BiHgSrSb [I4/mmm, no. 139] by r²SCAN+rVV10 → density 8.63 g cm⁻³, ΔE vs. competing phases 43 meV/atom, cohesion energy 2.57 eV per atom, density of states at the Fermi level 0.26 per eV per atom
FeClF2 [P4/mmm, no. 123] by r²SCAN+U → density 3.05 g cm⁻³
ScPtSi [Pnma] by GGA-PBE → density 8.84 g cm⁻³, ΔE vs. competing phases -49 meV/atom, cohesion energy 5.93 eV per atom, density of states at the Fermi level 0.39 per eV per atom
OsTiP [P-62m, no. 189] by r²SCAN+rVV10 → density 10.84 g cm⁻³, cohesion energy 6.61 eV per atom, density of states at the Fermi level 0.798 per eV per atom
Ra2BaPtPo2 [P-3m1] by r²SCAN+rVV10 → density 7.80 g cm⁻³, ΔE vs. competing phases 88 meV/atom, cohesion energy 4.13 eV per atom
AuRbTe [Pmma, no. 51] by r²SCAN → density 6.12 g cm⁻³, ΔE vs. competing phases -66 meV/atom, cohesion energy 2.94 eV per atom
VKCl3 [P63/mmc, no. 194] by r²SCAN+U+rVV10 → density 2.68 g cm⁻³, ΔE vs. competing phases 11 meV/atom
CdPd2Sr2 [Immm, no. 71] by r²SCAN → density 6.52 g cm⁻³, ΔE vs. competing phases -6 meV/atom, density of states at the Fermi level 0.44 per eV per atom
α-MoCs2O4 [Pnma, no. 62] by r²SCAN → density 4.35 g cm⁻³, ΔE vs. competing phases -165 meV/atom, cohesion energy 4.91 eV per atom; vs experiment: density 4.38 g/cm³ (orthorhombic, 298 K)
PtGeTe [P213] by r²SCAN+rVV10 → density 10.65 g cm⁻³, ΔE vs. competing phases 24 meV/atom, cohesion energy 4.71 eV per atom
HgMg2 [P-62m, no. 189] by r²SCAN → density 6.55 g cm⁻³, ΔE vs. competing phases -12 meV/atom, cohesion energy 1.52 eV per atom, density of states at the Fermi level 0.27 per eV per atom
D022 Al3Mo by GGA-PBEsol → density 4.941 g cm⁻³, mean distance to the closest neighbouring atom 2.671 Å, lattice parameter a 3.778 Å, c-axis length 8.332 Å, average distance from the Mo site to its 12 nearest neighbors 2.765 Å
CoNaCsO3 [P21, no. 4] by r²SCAN+rVV10 → density 4.36 g cm⁻³, ΔE vs. competing phases 38 meV/atom, cohesion energy 4.06 eV per atom
Li7Sn [R-3m] by GGA-PBE → density 1.86 g cm⁻³, cohesion energy 2.02 eV per atom, density of states at the Fermi level 0.34 per eV per atom
cryolite-type YK3F6 [P21/c, no. 14] by GGA-PBE → density 2.73 g cm⁻³, ΔE vs. competing phases -5 meV/atom, cohesion energy 4.71 eV per atom
AlMgKF6 [Imma, no. 74] by r²SCAN → density 2.78 g cm⁻³, ΔE vs. competing phases 2 meV/atom, cohesion energy 4.98 eV per atom